Crystal  Space group  Case  Functional  Remark  Result
ZnIr2V  No. 123  -  r²SCAN  -  net spin moment 0.2 μB/atom
CsH5I2O6F4  No. 14  -  r2SCAN+SOC  -  valence-band spin splitting 0.00 meV; linear-in-k valence-band spin-splitting parameter 0.00 eV Å; SOC-induced conduction-band spin splitting 0.00 meV; k-linear conduction-band spin-splitting coefficient 0.00 eV Å
Cd2Mg2Te3Se  No. 5  tellurium-site vacancy, 2a (0, 0.26, 0)  r2SCAN+rVV10 with HSE06 band edges  further charges may be stable  (2+/0) CTL above the VBM 1.11 eV; (2+/0) CTL below the CBM 1.21 eV
In2Zn4As3I5  No. 38  -  HSE  -  calculated direct gap E_g^dir 2.04 eV
ZnPtRh  No. 6  -  r²SCAN  -  colour parameter L* 85; CIELAB a* 1; CIELAB b* (+ yellow, − blue) 6; metric chroma C*_ab 6
CdHgO2  No. 12  -  r²SCAN  -  first moment of the normalized mercury partial phonon density of states 94 cm^-1; first moment of the normalized cadmium partial phonon density of states 128 cm^-1; first moment of the normalized oxygen partial phonon density of states 391 cm^-1
TaNi16Mg15Cu3Li3O38  No. 146  temperature: 300  Boltzmann equation in r2SCAN+U  without scattering by spins  r2SCAN+U direction-averaged lattice thermal conductivity κ_L at 300 K 5.88 W/(m·K); κ_lat along the lowest-conductivity axis (T = 300 K, BTE, r²SCAN+U) 5.62 W/(m·K); ratio of maximum to minimum directional lattice thermal conductivity at 300 K from the Boltzmann transport equation with r2SCAN+U 1.14
Fm-3m Ca (110)/I-42d AgGaTe2 (101) interface  -  -  r2SCAN+rVV10  this method failed a lab check: work of separation  ideal work of separation (W_sep) 1.83 J/m²
SnV4O12  C2  at 300 K  r²SCAN  -  wavenumber below which modes carry 90% of the heat in a polycrystal with 100 nm grains 729 cm^-1
KRhO2  P63/mmc  -  r2SCAN shifted to the HSE06 gap  -  direct absorption edge (α = 1 μm⁻¹) 3.58 eV; calculated excess of the optical onset over the energy gap 0.35 eV; direct absorption edge (α = 10 μm⁻¹) 3.74 eV; α_direct at λ = 589 nm 0.00 per μm; ideal solar cell efficiency for a 0.5 μm thick absorber with direct absorption only 0.9 %
RhNaF6  No. 148  -  r2SCAN+D3(BJ)-ATM  -  net spin moment 0.2 μB/atom
β-tellurium(VI) oxide  -  hole trapped by its own lattice distortion  r²SCAN  -  stabilisation energy of the self-trapped state 0.48 eV; level position above the VBM 1.44 eV; lattice distortion energy 0.96 eV; hopping energy barrier E_hop 0.16 eV